DFT results

At the GGA-PBEsol level, ullmannite-type NiSbSe shows a unit-cell volume (Z = 4) of 219.0 Å³ and a volume per atom of 18.25 Å³.
At the WC level, monoclinic ordered Sc0.5Al0.5N [C2/m, no. 12] shows a volume of the unit cell of 158.6 Å³ and a number of atoms in the cell of 16.
According to r2SCAN+rVV10, triclinic C11H13N5O4S [P-1, no. 2] has a volume of the unit cell of 635.8 Å³, a number of formula units Z of 2 and a volume per atom of 9.350 Å³.
At the GGA-PBE level, LiF shows a conventional cell volume of 67.61 Å³ and a number of formula units Z of 4.
At the GGA-PBEsol level, CuCd2GaS4 [I-42m] shows a cell volume V of 342.9 Å³ and a number of atoms in the cell of 16.
At the r2SCAN+D4 level, Sc2TaS6 [P-31m] shows a unit cell volume of 191.5 Å³ and a number of formula units Z of 1.
At the GGA-PBEsol level, C49-TiSi2 shows a unit-cell volume of 167.6 Å³, a number of formula units Z of 4 and a volume per atom of 13.97 Å³.
At the GGA-PBEsol level, tetragonal TiWAgCu [P4mm, no. 99] shows a cell volume V of 59.85 Å³ and a number of formula units Z of 1.